| Formula | Space group | Theory | Phonon entropy at 298 K calculated with r²SCAN+U [J/(mol K)] | Phonon heat capacity at 298 K in the harmonic approximation (r2SCAN+U) [J/(mol K)] | Minimum phonon frequency over cell-doubling q-points calculated with r2SCAN+U (negative values indicate imaginary modes) [1/cm] | Upper limit over lower limit of the lowest-frequency gap in the r2SCAN+U phonon spectrum (set to 1 without a gap) | Highest Γ-point phonon frequency without LO-TO splitting (r2SCAN+U) [1/cm] | Largest imaginary phonon frequency (r2SCAN+U, reported as negative, 0 if none) [1/cm] |
|---|---|---|---|---|---|---|---|---|
| Li2CrO3 | Fddd | harmonic phonons (r²SCAN+U, with PBEsol+U's Born charges) | 85.2 | 108.6 | 70 | 1 | 728 | 0 |